WReO6 (space group P4/mmm) / DFT-PBE / unit-cell volume (8 atoms): 109.7 Å³
Ta$_{2}$FeSi$_{2}$ (space group P4/mbm, no. 127) / DFT-r2SCAN / unit-cell volume (Z = 2): 140.9 Å³ / volume per atom: 14.09 Å³
Ir$_{3}$Ga$_{2}$B (space group Pmm2, no. 25) / DFT-r2SCAN / unit-cell volume: 79.26 Å³ / number of atoms in the cell: 6
FeNiPt2 (space group P4/mmm) / DFT-r2SCAN / unit-cell volume (4 atoms): 54.12 Å³